1. In2GaSe2S in P3m1, at 0.5 GPa: rev-vdW-DF2 harmonic average of the effective mass of holes over crystal directions 0.116 mₑ
2. cubic RbTaO₃: HSE (remark: doubtful) harmonic average of the effective mass of holes over crystal directions 1.369 mₑ
3. ordered ZnSe₀.₄Te₀.₆ in I4̄m2, No. 119: r²SCAN harmonic average of the effective mass of holes over crystal directions 0.250 mₑ
4. In1 Li1 S2 in R3m, No. 160: GGA-PBEsol harmonic average of the effective mass of holes over crystal directions 0.695 mₑ, Voigt–Reuss–Hill shear modulus 14.87 GPa, VRH Young's modulus 39.28 GPa, elastic stiffness coefficient c11 73.55 GPa, elastic stiffness coefficient c12 33.95 GPa
5. Au2 Ba1 Se2 Si1 Te2 in C2, No. 5: GGA-PBEsol harmonic average of the effective mass of holes over crystal directions 0.508 mₑ
6. ordered Na₀.₅Li₁.₅O in Pn3̄m, No. 224: DFT-LDA (remark: doubtful) harmonic average of the effective mass of holes over crystal directions 1.542 mₑ
7. Ca2 H2 Se1 in P3̄m1, No. 164: BEEF-vdW harmonic average of the effective mass of holes over crystal directions 0.533 mₑ, Voigt–Reuss–Hill shear modulus 29.00 GPa, VRH Young's modulus 70.47 GPa, elastic stiffness coefficient c11 72.42 GPa, elastic stiffness coefficient c12 19.56 GPa
8. ordered Sr₀.₂₅Ca₀.₇₅O₂ in P2, No. 3: MS2 harmonic average of the effective mass of holes over crystal directions 1.518 mₑ